Simulation summary

1. α-LiIO3: DFT (r2SCAN) unit-cell volume 133.6 Å³, number of formula units Z 2, volume per atom 13.36 Å³
2. trigonal HfSnBr6 in P-31c: r2SCAN+rVV10 unit cell volume (Z = 2) 533.8 Å³, volume per atom 33.36 Å³